{"compound": "Cd2GeSiP4", "space_group": "I-4", "method": "r²SCAN", "computed band gap [eV]": 1.62}
{"compound": "Ti2Sm3NaSb2O14", "space_group": "C2/m", "method": "r²SCAN", "electron mass (at 14° from the normal to the bc plane) [m_e]": 1.8, "electron mass (along b) [m_e]": 2.1, "electron mass (at 14° from c) [m_e]": 2.9}